First-principles data

[r²SCAN+U] NiPO4 (Pnma): bulk over shear modulus = 1.12, longitudinal sound speed = 6.00 km/s, transverse sound speed = 3.83 km/s, mean sound speed = 4.21 km/s, Debye temperature = 572 K, minimum lattice thermal conductivity = 1.6 W/(m K)
[r²SCAN] trigonal BiPtAlO6 (P-31c), at 600 K: median free path (heat carriers) = 39 nm, median speed (heat carriers) = 3.1 km/s, median lifetime (heat carriers) = 11 ps
[HSE06] triclinic Lu4Zr3O12 (P1), F_O defect, site 1a at 0.07 0.6 0.9: transition level above valence band (+1/0) = 5.05 eV, transition level below conduction band (+1/0) = 0.91 eV, transition level above valence band (0/-1) = 5.06 eV, transition level below conduction band (0/-1) = 0.89 eV
[PBEsol] tetragonal BaPbRuGe2 (I4mm): density of states within about 0.2 eV of the Fermi level = 0.647 states/eV per atom, shear modulus (Hill average) = 30.30 GPa, Young's modulus (Hill average) = 80.68 GPa, elastic constant C11 = 128.7 GPa, elastic constant C12 = 54.64 GPa, elastic constant C13 = 57.97 GPa
[r²SCAN] Rb2HfSi3O9 (P63/m): volume = 15 Å³ per atom
[r²SCAN+U] tetragonal Sr2AlWO6 (I4/mmm): largest spin moment within a sphere = 0.41 μB
[r²SCAN with HSE06 band edges] monoclinic BaAlNbO5 (C2/c), Si_Al defect (remark: further charges may be stable): emission width at 300 K (hole capture at charge 0) = 0.62 eV
[r²SCAN and HSE06] monoclinic Bi2Cu(SeO3)4 (P2_1/c): highest polar longitudinal frequency = 833 cm-1
[WC] Cs2AgRhH6 (P-3m1): formation energy = -0.4 eV per atom
[r²SCAN] orthorhombic Co2NiGa8 (Cmmm): mean interband ε2 from 800 to 2500 nm = 41
[r²SCAN] Cr3Zr on top of HfO2 (remark: a learned potential made the glass): work function of the parted electrode = 3.490 eV, unrelaxed work of separation = 3.305 J/m²
[r²SCAN] (101)-oriented tetragonal VW2Mo5 surface (I4/mmm), top layer VWMo2, then WMo3: work function = 4.6 eV
[r²SCAN] monoclinic RbGaCr2O8 (C2/m): vibrational free energy (50 K) = 74 meV/atom, vibrational free energy (100 K) = 71 meV/atom, vibrational free energy (200 K) = 60 meV/atom, vibrational free energy (298 K) = 41 meV/atom, vibrational free energy (600 K) = -52 meV/atom, vibrational free energy (1000 K) = -229 meV/atom
[r²SCAN+rVV10] monoclinic C6H18Br2N2Pd (C2/m): formation energy = -0.3 eV per atom
[optB88-vdW] TaAg2Al3 (P4mm): volume = 17 Å³ per atom
[r²SCAN+rVV10] triclinic C4H5N3O5 (P-1): hole mass (at 11° from the normal to the ab plane) = 1.9 m_e, hole mass (at 10° from [110]) = 7.9 m_e